orthorhombic ordered MgTe₀.₇₅S₀.₂₅ in No. 31, Hᵢ center, in the growth that favours it most by r2SCAN+rVV10 with HSE06 band edges => defect formation energy at mid-gap 1.80 eV
monoclinic hafnium trisulfide in No. 11, Br(S) center, site 2e at 0.74 0.25 0.45, in the growth that favours it most by r2SCAN+rVV10 with HSE06 band edges (remark: further charges may be stable) => defect formation energy at mid-gap 1.34 eV